- F6 Sr1 Te1 in C2/m: r²SCAN electron DOS mass mde 3.8 m_e, conduction-band effective DOS at 300 K 1.8e+20 per cm³, energy of the next conduction band above the lowest one 0.33 eV, hole eff. mass 2.1 m_e, mh* (DOS) 3.4 m_e, effective density of states at the valence band edge at 300 K 1.6e+20 per cm³
- Cs2 Gd1 Na1 Sb2 in Ibam: r²SCAN+rVV10 electron DOS mass mde 1.9 m_e, conduction-band effective DOS at 300 K 6.5e+19 per cm³, spacing of the two lowest conduction bands in the spin channel of the CBM 0.00 eV, hole eff. mass 1.1 m_e, mh* (DOS) 2.0 m_e, effective density of states at the valence band edge at 300 K 6.9e+19 per cm³
- C2HCl5 in P21/c: r²SCAN+rVV10 electron DOS mass mde 2.6 m_e, conduction-band effective DOS at 300 K 1e+20 per cm³, energy of the next conduction band above the lowest one 0.07 eV, hole eff. mass 3.1 m_e, mh* (DOS) 5.4 m_e, effective density of states at the valence band edge at 300 K 3.2e+20 per cm³
- Ce1 Cl8 Cu2 Na1 in P-1: r²SCAN+U electron DOS mass mde 5.7 m_e, conduction-band effective DOS at 300 K 3.4e+20 per cm³, spacing of the two lowest conduction bands in the spin channel of the CBM 0.15 eV, energy of the opposite-spin conduction band minimum above the CBM 0.29 eV, hole eff. mass 9.1 m_e, mh* (DOS) 5.3 m_e
- C8H10CuNS in R3: r²SCAN+rVV10 electron DOS mass mde 2.2 m_e, conduction-band effective DOS at 300 K 8.2e+19 per cm³, energy of the next conduction band above the lowest one 0.22 eV, hole eff. mass 9.5 m_e, mh* (DOS) 11 m_e, effective density of states at the valence band edge at 300 K 8.8e+20 per cm³
- Sb2Te5 in C2/m: r²SCAN+rVV10 electron DOS mass mde 0.38 m_e, conduction-band effective DOS at 300 K 5.8e+18 per cm³, energy of the next conduction band above the lowest one 0.71 eV, hole eff. mass 0.36 m_e, mh* (DOS) 0.72 m_e, effective density of states at the valence band edge at 300 K 1.5e+19 per cm³
- Cs2CdCrBr6 in I4/mmm: r²SCAN+U+rVV10 electron DOS mass mde 0.56 m_e, conduction-band effective DOS at 300 K 1e+19 per cm³, spacing of the two lowest conduction bands in the spin channel of the CBM 2.77 eV, energy of the opposite-spin conduction band minimum above the CBM 0.94 eV, hole eff. mass 1.5 m_e, mh* (DOS) 1.5 m_e
- C36H30Cl4O2P2Ti in P-1: r²SCAN+rVV10 electron DOS mass mde 19 m_e, conduction-band effective DOS at 300 K 2e+21 per cm³, energy of the next conduction band above the lowest one 0.12 eV, hole eff. mass 18 m_e, mh* (DOS) 9.6 m_e, effective density of states at the valence band edge at 300 K 7.5e+20 per cm³